Calculated properties

3R-AgAlO2 (at a pressure of 12 GPa) was studied in PBEsol (remark: doubtful: two programs disagree under PBEsol), where its c-axis coefficient of thermal expansion (CTE) at 300 K equals 0.000 ppm/°C.